First-principles data

formula; space group; theory; result
Ba2HfNbN4; P4mm; r2SCAN; "absorptive part of the interband relative permittivity at 0.5 eV 3.4; absorptive part of the interband relative permittivity at 0.75 eV 2.0; absorptive part of the interband relative permittivity at 1 eV 4.2; absorptive part of the interband relative permittivity at 1.25 eV 3.5; absorptive part of the interband relative permittivity at 1.5 eV 3.3; absorptive part of the interband relative permittivity at 2 eV 1.4"
D03 Fe3Co; -; r2SCAN; "absorptive part of the interband relative permittivity at 3 eV 13; absorptive part of the interband relative permittivity at 5 eV 5.9"
Sc6Sb3TeSe2; C2/m; r2SCAN; "absorptive part of the interband relative permittivity at 3 eV 10; absorptive part of the interband relative permittivity at 5 eV 7.8"
La3Ag4Au4; Immm; r2SCAN; "absorptive part of the interband relative permittivity at 3 eV 5.8; absorptive part of the interband relative permittivity at 5 eV 6.9"
Sr2CoFeO6; Cmmm; r2SCAN+U; "absorptive part of the interband relative permittivity at 3 eV 6.5; absorptive part of the interband relative permittivity at 5 eV 1.1"
SrNi3Rh4O12; Im-3; r2SCAN+U; "absorptive part of the interband relative permittivity at 0.5 eV 24; absorptive part of the interband relative permittivity at 0.75 eV 8.3; absorptive part of the interband relative permittivity at 1 eV 6.5; absorptive part of the interband relative permittivity at 1.25 eV 2.3; absorptive part of the interband relative permittivity at 1.5 eV 2.3; absorptive part of the interband relative permittivity at 2 eV 6.3"
BaHf4S8; R-3m; r2SCAN+rVV10; "absorptive part of the interband relative permittivity at 3 eV 9.3; absorptive part of the interband relative permittivity at 5 eV 2.9"
La2HgC2; C2/c; r2SCAN; "absorptive part of the interband relative permittivity at 0.5 eV 55; absorptive part of the interband relative permittivity at 0.75 eV 37; absorptive part of the interband relative permittivity at 1 eV 28; absorptive part of the interband relative permittivity at 1.25 eV 24; absorptive part of the interband relative permittivity at 1.5 eV 19; absorptive part of the interband relative permittivity at 2 eV 11"
Pd3Se; Cmcm; r2SCAN; "absorptive part of the interband relative permittivity at 3 eV 12; absorptive part of the interband relative permittivity at 5 eV 6.0"
MnCu3; Pm-3m; r2SCAN; "absorptive part of the interband relative permittivity at 0.5 eV 75; absorptive part of the interband relative permittivity at 0.75 eV 39; absorptive part of the interband relative permittivity at 1 eV 22; absorptive part of the interband relative permittivity at 1.25 eV 16; absorptive part of the interband relative permittivity at 1.5 eV 13; absorptive part of the interband relative permittivity at 2 eV 13"
In3Bi; P4/mmm; r2SCAN+rVV10; "absorptive part of the interband relative permittivity at 3 eV 12; absorptive part of the interband relative permittivity at 5 eV 1.8"
Mg3Rh2Ga3; Cmcm; r2SCAN; "absorptive part of the interband relative permittivity at 3 eV 15; absorptive part of the interband relative permittivity at 5 eV 6.5"
VRh4Zn3; R-3m; r2SCAN; "absorptive part of the interband relative permittivity at 3 eV 21; absorptive part of the interband relative permittivity at 5 eV 6.2"
Sr4Pt3Cu; Pmm2; r2SCAN; "absorptive part of the interband relative permittivity at 0.5 eV 13; absorptive part of the interband relative permittivity at 0.75 eV 12; absorptive part of the interband relative permittivity at 1 eV 17; absorptive part of the interband relative permittivity at 1.25 eV 19; absorptive part of the interband relative permittivity at 1.5 eV 15; absorptive part of the interband relative permittivity at 2 eV 12"
Ca3Mg2Rh; C2/c; r2SCAN; "absorptive part of the interband relative permittivity at 0.5 eV 70; absorptive part of the interband relative permittivity at 0.75 eV 44; absorptive part of the interband relative permittivity at 1 eV 27; absorptive part of the interband relative permittivity at 1.25 eV 18; absorptive part of the interband relative permittivity at 1.5 eV 13; absorptive part of the interband relative permittivity at 2 eV 11"
BaPd4Ag8; I4/mmm; r2SCAN; "absorptive part of the interband relative permittivity at 3 eV 8.3; absorptive part of the interband relative permittivity at 5 eV 4.0"